Calculated properties

When Cu1 Pd2 Pt1 (space group Cmcm, #63) is calculated with r2SCAN meta-GGA, the nearest-neighbour Pd–Cu distance is 2.66 Å and the nearest-neighbour Pd–Pt distance is 2.68 Å. We ran r2SCAN+rVV10 on C16H13Cl3N2O3S (space group P-1, #2) and found that its nearest-neighbour C–S distance is 1.72 Å. We ran r2SCAN+U on Br8 Np1 Pb1 Rb2 (space group P2/m, #10) and found that its nearest-neighbour Np–Br distance is 2.75 Å, its nearest-neighbour Pb–Br distance is 2.92 Å and its nearest-neighbour Rb–Br distance is 3.30 Å. We ran r2SCAN meta-GGA on Ca3 Ni4 Y3 (space group Amm2, #38) and found that its closest Ni–Ni contact distance is 2.39 Å, its nearest-neighbour Y–Ni distance is 2.86 Å and its nearest-neighbour Ca–Ni distance is 2.98 Å. When ordered SrAuSb0.5As0.5 (space group P-6m2, #187) is calculated with r2SCAN+rVV10, the nearest-neighbour Au–As distance is 2.65 Å, the nearest-neighbour Au–Sb distance is 2.65 Å and the nearest-neighbour Sr–As distance is 3.36 Å. When Ca2 Fe2 O7 (space group Imma, #74) is calculated with r2SCAN+U, the nearest-neighbour Fe–O distance is 1.81 Å and the nearest-neighbour Ca–O distance is 2.19 Å. We ran r2SCAN meta-GGA on In3 Rh1 Y4 (space group P4/mmm, #123) and found that its nearest-neighbour Y–Rh distance is 2.97 Å and its nearest-neighbour Y–In distance is 3.27 Å. We ran r2SCAN meta-GGA on Mn5 Mo1 V6 (space group Immm, #71) and found that its nearest-neighbour V–Mn distance is 2.55 Å and its nearest-neighbour V–Mo distance is 2.60 Å. When Ga1 Mg1 Nd1 (space group P-62m, #189) is calculated with r2SCAN meta-GGA, the nearest-neighbour Mg–Ga distance is 2.88 Å and the nearest-neighbour Nd–Ga distance is 3.15 Å. When Bi4 Mg1 S7 (space group Cm, #8) is calculated with r2SCAN+rVV10, the nearest-neighbour Mg–S distance is 2.51 Å and the nearest-neighbour Bi–S distance is 2.63 Å. We ran r2SCAN meta-GGA on La1 Rh2 Sn1 (space group Pmmn, #59) and found that its nearest-neighbour Rh–Sn distance is 2.67 Å and its nearest-neighbour La–Rh distance is 2.99 Å. We ran r2SCAN+U on MgInMoF6 (space group P-31c) and found that its nearest-neighbour Mg–F distance is 2.00 Å, its nearest-neighbour Mo–F distance is 2.07 Å and its nearest-neighbour In–F distance is 2.75 Å. When Ag2 Al1 Ca1 S4 (space group I-42m, #121) is calculated with r2SCAN meta-GGA, the nearest-neighbour Al–S distance is 2.26 Å, the nearest-neighbour Ag–S distance is 2.53 Å and the nearest-neighbour Ca–S distance is 2.90 Å. When LaIrPtIn5 (space group Imm2) is calculated with r2SCAN meta-GGA, the nearest-neighbour Ir–In distance is 2.66 Å, the nearest-neighbour Pt–In distance is 2.67 Å and the nearest-neighbour La–Ir distance is 3.23 Å. We ran r2SCAN+rVV10 on Cs5 I2 P2 (space group Cmce, #64) and found that its closest P–P contact distance is 2.16 Å, its nearest-neighbour Cs–P distance is 3.59 Å and its nearest-neighbour Cs–I distance is 3.77 Å. We ran r2SCAN meta-GGA on Ca12 Ga1 Ni6 (space group Im-3, #204) and found that its closest Ni–Ni contact distance is 2.24 Å, its nearest-neighbour Ca–Ni distance is 2.84 Å and its nearest-neighbour Ca–Ga distance is 3.57 Å. We ran r2SCAN+rVV10 on Br8 Ca1 Tl2 (space group C2/m, #12) and found that its nearest-neighbour Tl–Br distance is 2.53 Å and its nearest-neighbour Ca–Br distance is 2.90 Å. We ran r2SCAN+rVV10 on C10H14Cl4CoN4 (space group C2/c, #15) and found that its nearest-neighbour N–H distance is 1.02 Å, its nearest-neighbour C–H distance is 1.08 Å, its nearest-neighbour C–N distance is 1.33 Å, its nearest-neighbour H–Cl distance is 2.24 Å and its nearest-neighbour Co–Cl distance is 2.26 Å. When Bi2 Pd8 Pt1 (space group Immm, #71) is calculated with r2SCAN meta-GGA, the nearest-neighbour Pd–Pt distance is 2.74 Å, the closest Pd–Pd contact distance is 2.75 Å and the nearest-neighbour Pd–Bi distance is 2.77 Å. We ran r2SCAN meta-GGA on Sc2 Zn8 Zr1 (space group Immm, #71) and found that its closest Zn–Zn contact distance is 2.29 Å, its nearest-neighbour Sc–Zn distance is 2.78 Å and its nearest-neighbour Zr–Zn distance is 2.80 Å. When Pt3 Si2 Y1 (space group C2/m, #12) is calculated with r2SCAN meta-GGA, the nearest-neighbour Pt–Si distance is 2.33 Å, the nearest-neighbour Y–Si distance is 3.01 Å and the nearest-neighbour Y–Pt distance is 3.03 Å. We ran r2SCAN meta-GGA on In1 Ir2 Si1 (space group P2/m, #10) and found that its nearest-neighbour Ir–Si distance is 2.46 Å and its nearest-neighbour Ir–In distance is 2.79 Å. We ran r2SCAN meta-GGA on SrCu4P2 (space group R-3m) and found that its nearest-neighbour Cu–P distance is 2.33 Å and its nearest-neighbour Sr–P distance is 3.11 Å. When Ag4 La3 Zn4 (space group Immm, #71) is calculated with r2SCAN meta-GGA, the closest Zn–Zn contact distance is 2.67 Å, the nearest-neighbour Ag–Zn distance is 2.69 Å and the nearest-neighbour La–Zn distance is 3.15 Å.